Within r²SCAN, Tm5S7 in C2/m, #12 is found to have a shortest Tm–S bond length of 2.63 Å.
Within r²SCAN+rVV10, Cd3CaRb4Cl12 in Im-3m, #229 is found to have a shortest Cd–Cl bond length of 2.56 Å, a shortest Ca–Cl bond length of 2.65 Å and a shortest Rb–Cl bond length of 3.69 Å.
LiNaRbSb in R3m, #160 was studied in r²SCAN+rVV10, where its shortest Li–Sb bond length equals 2.91 Å, its shortest Na–Li bond length equals 3.08 Å and its shortest Rb–Na bond length equals 3.50 Å.
GaIrMg2Sr in P4/mmm, #123 was studied in r²SCAN, where its shortest Ir–Ga bond length equals 2.41 Å, its shortest Mg–Ir bond length equals 2.51 Å and its shortest Sr–Mg bond length equals 3.48 Å.
Within r²SCAN, ordered Hf0.75Zr0.25O2 in P-1, #2 is found to have a shortest Hf–O bond length of 2.04 Å and a shortest Zr–O bond length of 2.05 Å.
Mn4Cu3O12 in Im-3, #204 was studied in r²SCAN+U, where its shortest Cu–O bond length equals 1.85 Å and its shortest Mn–O bond length equals 1.90 Å.
C6H5AgN2S in P2_12_12_1, #19 was studied in r²SCAN+rVV10, where its shortest C–H bond length equals 1.08 Å, its shortest C–N bond length equals 1.17 Å, its shortest C–S bond length equals 1.65 Å and its shortest Ag–N bond length equals 2.20 Å.
AcRb2F6 in Immm, #71 was studied in r²SCAN, where its shortest Ac–F bond length equals 2.40 Å and its shortest Rb–F bond length equals 2.83 Å.
Ga2SrP2 in P6_3/mmc, #194 was studied in r²SCAN, where its nearest-neighbour Ga–Ga distance equals 2.45 Å, its shortest Ga–P bond length equals 2.45 Å and its shortest Sr–P bond length equals 3.05 Å.
Within r²SCAN, SrPdAuIn2 in P4/nmm is found to have a shortest Pd–In bond length of 2.66 Å, a shortest Au–In bond length of 2.72 Å and a shortest Sr–Pd bond length of 3.55 Å.
BaCaBiI in R-3m was studied in r²SCAN+rVV10, where its shortest Ca–Bi bond length equals 3.21 Å and its shortest Ba–I bond length equals 3.42 Å.
V12MnSi3 in Pmmm was studied in r²SCAN, where its nearest-neighbour V–V distance equals 2.25 Å, its shortest V–Mn bond length equals 2.59 Å and its shortest V–Si bond length equals 2.59 Å.
KHClF in Ima2 was studied in r²SCAN, where its shortest H–F bond length equals 1.00 Å, its shortest H–Cl bond length equals 1.80 Å and its shortest K–F bond length equals 2.90 Å.
Within r²SCAN+rVV10, InCsI4 in P2_1/c, #14 is found to have a shortest In–I bond length of 2.72 Å and a shortest Cs–I bond length of 3.95 Å.
CoSO4 (cobalt sulfate) in Pnma, #62 was studied in r²SCAN+U, where its shortest S–O bond length equals 1.46 Å and its shortest Co–O bond length equals 2.00 Å.
Within r²SCAN+U, NiV2O6 in P-31m is found to have a shortest V–O bond length of 1.86 Å and a shortest Ni–O bond length of 2.07 Å.
Within r²SCAN+rVV10, SnHgTl2Br4 in C2/m, #12 is found to have a shortest Sn–Br bond length of 2.94 Å, a shortest Tl–Br bond length of 3.19 Å and a shortest Tl–Hg bond length of 3.35 Å.
C14H28CoN2O16P4 in P-1 was studied in r²SCAN+rVV10, where its shortest H–O bond length equals 0.97 Å, its shortest N–H bond length equals 1.03 Å, its shortest H–C bond length equals 1.08 Å, its nearest-neighbour C–C distance equals 1.39 Å, its shortest P–O bond length equals 1.50 Å and its shortest Co–O bond length equals 2.06 Å.
Within r²SCAN, ordered CaIn2.5Ga0.5 in I4/mmm, #139 is found to have a shortest Ca–Ga bond length of 3.26 Å, a shortest Ca–In bond length of 3.26 Å and a nearest-neighbour In–In distance of 3.26 Å.
Fe8O9 in P-1, #2 was studied in r²SCAN+U, where its shortest Fe–O bond length equals 1.97 Å.
Within r²SCAN+U, GaV2O4 in I41/amd is found to have a shortest Ga–O bond length of 1.86 Å and a shortest V–O bond length of 2.06 Å.
AgLi3S2 in Ibam, #72 was studied in r²SCAN, where its shortest Ag–S bond length equals 2.35 Å and its shortest Li–S bond length equals 2.43 Å.
Within r²SCAN+rVV10, C6H6As2Cl4N2 in P-1, #2 is found to have a shortest C–H bond length of 1.08 Å, a shortest C–N bond length of 1.34 Å, a shortest As–N bond length of 1.84 Å and a shortest As–Cl bond length of 2.22 Å.
Within r²SCAN, Co2MgSrGe2 in P-3m1, #164 is found to have a shortest Co–Ge bond length of 2.43 Å, a shortest Mg–Co bond length of 2.60 Å and a shortest Sr–Ge bond length of 3.25 Å.